First-principles data

| Compound | Space group | Functional | Result |
|---|---|---|---|
| ZnWSe4 | Cc | PBEsol | unit cell volume 1075 Å³; number of atoms in the cell 48 |
| Ti4C3N | Pm-3m | PBEsol | unit cell volume (8 atoms) 77.80 Å³ |
| AlInCuLiTe4 | No. 82 | r²SCAN | unit cell volume (Z = 2) 480.6 Å³ |
| Mo3NbTa2 | No. 166 | LDA | unit cell volume (hexagonal axes) 299.8 Å³; number of atoms in the cell 18; volume per atom 16.65 Å³ |